{"compound": "intermetallic EuGa2", "space_group": "P6/mmm, #191", "method": "GGA-PBEsol", "cell volume [Å³]": 64.87, "number of atoms in the cell": 3, "volume per atom [Å³]": 21.62}
{"compound": "BaPbTi2O6", "space_group": "R3m", "method": "r2SCAN meta-GGA", "volume of the conventional unit cell (hexagonal axes, Z = 3) [Å³]": 383.7}